{"formula": "CdZn5S2Se4", "sg": "P3m1", "xc": "r2SCAN", "calculated largest eigenvalue gap in the neighborhood of the Fermi level [eV]": 1.792, "calculated gap between the highest occupied and lowest unoccupied levels [eV]": 1.792}